{"formula": "Bi2CoMnO6 (bismuth cobalt manganese oxide)", "sg": "R3", "xc": "r2SCAN+U", "density [g/cm³]": 8.66, "energy above competing phases [meV/atom]": 28}
{"formula": "Ba2NF", "sg": "R-3m", "xc": "r2SCAN", "calculated band gap [eV]": 1.20}
{"formula": "monoclinic GaTe", "sg": "C2/m", "case": "sheet, 1 layer", "xc": "r2SCAN+D3(BJ)", "cleavage energy [J/m²]": 0.26}
{"formula": "RbSc2I2F5", "sg": "I4/mmm", "xc": "r2SCAN+rVV10", "density [g/cm³]": 4.01, "cohesive energy [eV/atom]": 4.92}
{"formula": "Na2PtH2 (sodium platinum hydride)", "sg": "I4/mmm", "xc": "r2SCAN", "logarithmic mean energy of the phonons that couple in r2SCAN [meV]": 13.1, "product of λ and the phonons' mean square energy in r2SCAN [meV²]": 167}
{"formula": "MoP", "sg": "P-6m2", "case": "+4.5% biaxial strain in the (10-10) plane", "xc": "PBEsol", "resistivity at 300 K [μΩ cm]": 15.6}
{"formula": "W3FeB3 (tungsten iron boride)", "sg": "Cmcm", "case": "ISPIN = 1", "xc": "r2SCAN", "density [g/cm³]": 14.82, "cohesive energy [eV/atom]": 7.09, "states at Fermi level [per eV per atom]": 0.56}
{"formula": "CsPb3LaTe5", "sg": "R3m", "xc": "HSE06", "calculated least direct gap [eV]": 2.04}
{"formula": "SrB2S4", "sg": "R-3", "xc": "r2SCAN", "energy of formation [eV per atom]": -1.09}
{"formula": "CaMg4ZnP4", "sg": "P3m1", "xc": "r2SCAN+rVV10", "remark": "without LO-TO splitting", "top optical phonon [cm⁻¹]": 370}
{"formula": "Rb3Au3Sb2 (rubidium gold antimonide)", "sg": "R-3m", "xc": "GW (G₀W₀@r2SCAN)", "calculated band gap [eV]": 1.82}
{"formula": "HgZnSe2 (mercury zinc selenide)", "sg": "P-4m2", "xc": "HSE06", "calculated band gap [eV]": 0.91}
{"formula": "WSeBr4", "sg": "P-1", "xc": "r2SCAN+rVV10", "energy of formation [eV per atom]": -0.52}
{"formula": "Ca2As (calcium arsenide)", "sg": "I4/mmm", "xc": "PBE", "density [g/cm³]": 3.11, "energy above competing phases [meV/atom]": 43, "cohesive energy [eV/atom]": 3.21, "states at Fermi level [per eV per atom]": 0.29}
{"formula": "Mn2O3(OH)", "sg": "Pc", "xc": "r2SCAN+U", "shear modulus [GPa]": 74, "Young's modulus [GPa]": 196}
{"formula": "KY2CuS4 (potassium yttrium copper sulfide)", "sg": "Cmcm", "xc": "r2SCAN+rVV10", "density [g/cm³]": 3.79, "energy above competing phases [meV/atom]": -23, "cohesive energy [eV/atom]": 5.20}
{"formula": "HfAl2Ge (hafnium aluminum germanide)", "sg": "I4/mmm", "xc": "PBE", "net moment [μB per atom]": 0.00}
{"formula": "NaNbN2 (sodium niobium nitride)", "sg": "I41/amd", "xc": "r2SCAN", "density [g/cm³]": 5.39, "cohesive energy [eV/atom]": 5.06}
{"formula": "Sr3ThAuAs3 (strontium thorium gold arsenide)", "sg": "Pm-3m", "xc": "r2SCAN", "calculated least direct gap [eV]": 1.06}
{"formula": "LaAcO2F2", "sg": "P-4m2", "xc": "r2SCAN", "density [g/cm³]": 7.23, "energy above competing phases [meV/atom]": 51, "cohesive energy [eV/atom]": 6.58}
{"formula": "RbKAsP2", "sg": "Fmmm", "xc": "r2SCAN+rVV10", "volume [Å³ per atom]": 30.8}
{"formula": "Pd2Cu2Au5In3", "sg": "P4/mmm", "xc": "r2SCAN", "density [g/cm³]": 13.66, "cohesive energy [eV/atom]": 3.57, "states at Fermi level [per eV per atom]": 0.33}
{"formula": "KYS2 (potassium yttrium sulfide)", "sg": "R-3m", "xc": "LAK", "hole mass (harmonic mean over directions) [m_e]": 0.640}
{"formula": "Ta-Mo-Os compound Ta2MoOs", "sg": "Fm-3m", "xc": "r2SCAN", "calculated band gap [eV]": 0.00}
{"formula": "γ-HAlO2", "sg": "Cmc21", "case": "2D form, N = 3 layers", "xc": "PBE+D3(BJ)", "cleavage energy [J/m²]": 1.12}
{"formula": "Ti-Sn compound Ti3Sn", "sg": "Pm-3n", "case": "ISPIN = 1", "xc": "r2SCAN", "density [g/cm³]": 6.10, "cohesive energy [eV/atom]": 4.64, "states at Fermi level [per eV per atom]": 1.684, "experimental value": "Ti3Sn (P63/mmc): density = 6 g/cm³"}
{"formula": "Sc2AlN3", "sg": "Immm", "case": "under -1.5% of biaxial strain in the (001) plane ({110} on the underlying cubic axes)", "xc": "LDA", "calculated widest gap near the Fermi level [eV]": 0.260, "calculated gap between filled and empty levels [eV]": 0.260}
{"formula": "RbMnCl3 (rubidium manganese chloride)", "sg": "Pnma", "xc": "r2SCAN+U+rVV10", "volume [Å³ per atom]": 25.5}
{"formula": "rock salt SrSe", "case": "ε_biax = -3% in the (001) plane", "xc": "optB88-vdW", "energy relative to the unstrained cell [meV/atom]": 22.15, "mean in-plane stress, positive in tension [GPa]": -4.161}
{"formula": "Ti3MoAl2N2 (titanium molybdenum aluminum nitride)", "sg": "P3m1", "xc": "PBEsol", "volume [Å³ per atom]": 12.8}
{"formula": "NiGa2O4 (nickel gallium oxide)", "sg": "Imma", "xc": "r2SCAN+U", "density [g/cm³]": 6.16, "energy above competing phases [meV/atom]": 6}
{"formula": "Cs3Br2Cl3", "sg": "P4/mmm", "xc": "r2SCAN", "calculated least direct gap [eV]": 2.77}